DFT results

| Crystal | Symmetry | Method | Result |
|---|---|---|---|
| F7 Hg2 K1 Rb2 | #139 | r²SCAN | principal component of the electric field gradient at the rubidium site -3.84 ×10²¹ V/m²; electric field gradient asymmetry η at the rubidium nucleus 0.00; modulus of the rubidium nuclear quadrupole coupling e²Qq/h 12.4 MHz; highest ν_NQR(Rb) 6.20 MHz; principal component of the electric field gradient at the potassium site 0.43 ×10²¹ V/m²; electric field gradient asymmetry η at the potassium nucleus 0.00 |
| La5 Mg2 Sc1 | #139 | r²SCAN | principal component of the electric field gradient at the scandium site -1.78 ×10²¹ V/m²; electric field gradient asymmetry η at the scandium nucleus 0.00; modulus of the scandium nuclear quadrupole coupling e²Qq/h 9.49 MHz; highest ν_NQR(Sc) 2.03 MHz; principal component of the electric field gradient at the magnesium site -0.14 ×10²¹ V/m²; electric field gradient asymmetry η at the magnesium nucleus 0.18 |
| Ga1 O6 Pd1 Te1 | #15 | r²SCAN | principal component of the electric field gradient at the gallium site 4.11 ×10²¹ V/m²; electric field gradient asymmetry η at the gallium nucleus 0.36; modulus of the gallium nuclear quadrupole coupling e²Qq/h 17.0 MHz; highest ν_NQR(Ga) 8.68 MHz; principal component of the electric field gradient at the tellurium site -9.30 ×10²¹ V/m²; electric field gradient asymmetry η at the tellurium nucleus 0.44 |
| V5Ga4 | I4/mmm | r²SCAN | principal component of the electric field gradient at the gallium site -4.00 ×10²¹ V/m²; electric field gradient asymmetry η at the gallium nucleus 0.64; modulus of the gallium nuclear quadrupole coupling e²Qq/h 16.5 MHz; highest ν_NQR(Ga) 8.80 MHz |
| Ba2 In2 Sr1 | #164 | r²SCAN | principal component of the electric field gradient at the barium site -4.76 ×10²¹ V/m²; electric field gradient asymmetry η at the barium nucleus 0.00; modulus of the barium nuclear quadrupole coupling e²Qq/h 27.1 MHz; highest ν_NQR(Ba) 13.6 MHz; principal component of the electric field gradient at the strontium site 6.26 ×10²¹ V/m²; electric field gradient asymmetry η at the strontium nucleus 0.00 |
| Na3SmBr6 | R-3 | r²SCAN+rVV10 | principal component of the electric field gradient at the bromine site 8.13 ×10²¹ V/m²; electric field gradient asymmetry η at the bromine nucleus 0.14; modulus of the bromine nuclear quadrupole coupling e²Qq/h 60.7 MHz; highest ν_NQR(Br) 30.4 MHz |
| Se1 Sn3 | #25 | r²SCAN+rVV10 | principal component of the electric field gradient at the selenium site 3.34 ×10²¹ V/m²; electric field gradient asymmetry η at the selenium nucleus 0.64 |
| HfZrCO | R3m | r²SCAN | principal component of the electric field gradient at the hafnium site 9.73 ×10²¹ V/m²; electric field gradient asymmetry η at the hafnium nucleus 0.00; modulus of the hafnium nuclear quadrupole coupling e²Qq/h 793 MHz; highest ν_NQR(Hf) 170 MHz; principal component of the electric field gradient at the zirconium site 2.03 ×10²¹ V/m²; electric field gradient asymmetry η at the zirconium nucleus 0.00 |
| Mn3 Ni4 Zn1 | #166 | r²SCAN | principal component of the electric field gradient at the zinc site 0.63 ×10²¹ V/m²; electric field gradient asymmetry η at the zinc nucleus 0.00; modulus of the zinc nuclear quadrupole coupling e²Qq/h 1.86 MHz; highest ν_NQR(Zn) 0.558 MHz |
| ScCrCl6 | C2 | r²SCAN+U+rVV10 | principal component of the electric field gradient at the scandium site 0.71 ×10²¹ V/m²; electric field gradient asymmetry η at the scandium nucleus 0.29; modulus of the scandium nuclear quadrupole coupling e²Qq/h 3.80 MHz; highest ν_NQR(Sc) 0.808 MHz; principal component of the electric field gradient at the chromium site -0.28 ×10²¹ V/m²; electric field gradient asymmetry η at the chromium nucleus 0.52 |
| Al1 B4 W1 | #71 | r²SCAN | principal component of the electric field gradient at the boron site 0.88 ×10²¹ V/m²; electric field gradient asymmetry η at the boron nucleus 0.42; modulus of the boron nuclear quadrupole coupling e²Qq/h 0.860 MHz; highest ν_NQR(B) 0.442 MHz |
| Mn1 Nb1 S8 Tl6 | #215 | r²SCAN+rVV10 | principal component of the electric field gradient at the manganese site 0.00 ×10²¹ V/m²; principal component of the electric field gradient at the niobium site 0.00 ×10²¹ V/m² |
| Cr1 O6 Ru1 Sn1 | #102 | r²SCAN+U | principal component of the electric field gradient at the ruthenium site 4.78 ×10²¹ V/m²; electric field gradient asymmetry η at the ruthenium nucleus 0.61; modulus of the ruthenium nuclear quadrupole coupling e²Qq/h 53.1 MHz; highest ν_NQR(Ru) 15.0 MHz |
| F6 Mg1 Re1 | #148 | r²SCAN | principal component of the electric field gradient at the magnesium site -0.159 ×10²¹ V/m²; electric field gradient asymmetry η at the magnesium nucleus 0.00; modulus of the magnesium nuclear quadrupole coupling e²Qq/h 0.766 MHz; highest ν_NQR(Mg) 0.230 MHz; principal component of the electric field gradient at the rhenium site -1.45 ×10²¹ V/m²; electric field gradient asymmetry η at the rhenium nucleus 0.00 |
| Ca1 Cs2 P2 Yb1 | #115 | r²SCAN+rVV10 | principal component of the electric field gradient at the cesium site -3.71 ×10²¹ V/m²; electric field gradient asymmetry η at the cesium nucleus 0.09; modulus of the cesium nuclear quadrupole coupling e²Qq/h 0.307 MHz; highest ν_NQR(Cs) 0.066 MHz; principal component of the electric field gradient at the calcium site 2.73 ×10²¹ V/m²; electric field gradient asymmetry η at the calcium nucleus 0.00 |